First-principles data

NaN3 in R-3m, started as R3m
functional: RPA@r2SCAN
energy relative to the R-3m phase: 0.72 meV per atom